{"formula": "Ia-3 La2O3(110)/Fm-3m SrSe(100) interface", "xc": "r²SCAN+rVV10 with HSE06 band edges", "valence offset (film less substrate) [eV]": -1.46, "conduction offset (film less substrate) [eV]": 0.512}
{"formula": "Fdd2 Ba3P4(110) on C2/m Ga2O3(100)", "xc": "r²SCAN+rVV10 with HSE06 band edges", "valence offset (film less substrate) [eV]": 3.79, "conduction offset (film less substrate) [eV]": 0.70}
{"formula": "Ibam Na3AgO2(011)/I-42d CuInS2(101) interface", "xc": "r²SCAN+rVV10 with HSE06 band edges", "valence offset (film less substrate) [eV]": -0.475, "conduction offset (film less substrate) [eV]": 0.631}
{"formula": "R-3 MgTiO3(0001)/R-3c AlF3(10-11) interface", "xc": "r²SCAN+rVV10 with HSE06 band edges", "valence offset (film less substrate) [eV]": 4.23, "conduction offset (film less substrate) [eV]": -1.25}
{"formula": "Fm-3m Li2Te(111)/P-3m1 BaMg2As2(0001) interface", "xc": "r²SCAN+rVV10 with HSE06 band edges", "valence offset (film less substrate) [eV]": -0.978, "conduction offset (film less substrate) [eV]": 0.369}
{"formula": "Pnma Sr2Sn(100) on C2/c Ta2O5(100)", "xc": "r²SCAN+rVV10 with HSE06 band edges", "valence offset (film less substrate) [eV]": 4.56, "conduction offset (film less substrate) [eV]": 0.402}
{"formula": "P213 ZrOS(110)/F-43m GaAs(110) interface", "xc": "r²SCAN+rVV10 with HSE06 band edges", "valence offset (film less substrate) [eV]": -2.03, "conduction offset (film less substrate) [eV]": 0.143}
{"formula": "P-3m1 BaMg2Sb2(10-11)/Pbcn AlTaO4(010) interface", "xc": "r²SCAN+rVV10 with HSE06 band edges", "valence offset (film less substrate) [eV]": 3.76, "conduction offset (film less substrate) [eV]": -0.06}
{"formula": "F-43m AlAs(110)/I-42d ZnSnP2(110) interface", "xc": "r²SCAN+rVV10 with HSE06 band edges", "remark": "not checked against measurements", "valence offset (film less substrate) [eV]": -0.19, "conduction offset (film less substrate) [eV]": 0.07}
{"formula": "Fm-3m NaI(100)/P42/mnm SnO2(100) interface", "xc": "r²SCAN+rVV10 with HSE06 band edges", "valence offset (film less substrate) [eV]": 2.83, "conduction offset (film less substrate) [eV]": 4.45}
{"formula": "P4/nmm NdOBr(001) on Fd-3m ZnGa2O4(100)", "xc": "r²SCAN+rVV10 with HSE06 band edges", "remark": "4f levels left out", "valence offset (film less substrate) [eV]": 1.13, "conduction offset (film less substrate) [eV]": 2.21}
{"formula": "Fm-3m PbS(111) on R3m MoS2(0001)", "xc": "r²SCAN+rVV10 with HSE06 band edges", "valence offset (film less substrate) [eV]": 1.12}
{"formula": "C2221 Y3TaO7(110)/Pmn21 Cu2MgSiS4(010) interface", "xc": "r²SCAN+rVV10 with HSE06 band edges", "valence offset (film less substrate) [eV]": -2.72, "conduction offset (film less substrate) [eV]": -0.76}
{"formula": "F-43m GaN(110)/F-43m GaAs(110) interface", "xc": "r²SCAN+rVV10 with dielectric-dependent hybrid r²SCAN band edges", "remark": "this method missed its lab check", "valence offset (film less substrate) [eV]": -1.93, "conduction offset (film less substrate) [eV]": 0.20, "experiment": "the interface of GaAs with GaN (cubic): valence band offset = 1.84 eV (GaAs's edge is the higher, XPS), conduction band offset = 0.9 eV (GaN's edge is the higher, film, approximate, from thermionic fit to SIS diode data, temperature-dependent I-V)"}
{"formula": "P-3m1 La2O3(0001) on P41212 TeO2(110)", "xc": "r²SCAN+rVV10 with HSE06 band edges", "valence offset (film less substrate) [eV]": -0.419, "conduction offset (film less substrate) [eV]": 0.730}
{"formula": "Fm-3m LiI(110) on I4/mcm SrS2(112), fit 2", "xc": "r²SCAN+rVV10 with HSE06 band edges", "valence offset (film less substrate) [eV]": -1.36, "conduction offset (film less substrate) [eV]": 1.23}
{"formula": "Pm-3m ScF3(100)/Pm-3m BaSnO3(100) interface", "xc": "r²SCAN+rVV10 with HSE06 band edges", "valence offset (film less substrate) [eV]": -5.85, "conduction offset (film less substrate) [eV]": 0.36}
{"formula": "F-43m GaAs(111)B/R-3m GaGeTe(0001) interface", "xc": "r²SCAN+rVV10 with HSE06 band edges", "valence offset (film less substrate) [eV]": 0.608, "conduction offset (film less substrate) [eV]": 1.11}
{"formula": "Fd-3m Si(110)/C2/c Y2SiO5(20-1) interface", "xc": "r²SCAN+rVV10 with HSE06 band edges", "valence offset (film less substrate) [eV]": 4.31, "conduction offset (film less substrate) [eV]": -1.13}
{"formula": "Cmce BaSiN2(010)/Fm-3m CeO2(110) interface", "xc": "r²SCAN+rVV10 with HSE06 band edges", "valence offset (film less substrate) [eV]": 2.15, "conduction offset (film less substrate) [eV]": 2.81}
{"formula": "F-43m AlSb(111)B/P6322 BaAl2O4(0001) interface", "xc": "r²SCAN+rVV10 with HSE06 band edges", "valence offset (film less substrate) [eV]": 3.51, "conduction offset (film less substrate) [eV]": -0.571}
{"formula": "Pnma YScO3(001) on P31c Si3N4(10-10)", "xc": "r²SCAN+rVV10 with HSE06 band edges", "valence offset (film less substrate) [eV]": -1.88, "conduction offset (film less substrate) [eV]": -1.72}
{"formula": "P41212 TeO2(110)/P21/c LaVO4(001) interface", "xc": "r²SCAN+rVV10 with HSE06 band edges", "valence offset (film less substrate) [eV]": 1.55, "conduction offset (film less substrate) [eV]": 0.56}
{"formula": "P-4m2 CdZnTe2(001) [zincblende (100)]/C2/m As2Te3(201) interface", "xc": "r²SCAN+rVV10 with HSE06 band edges", "valence offset (film less substrate) [eV]": 0.28, "conduction offset (film less substrate) [eV]": 1.14}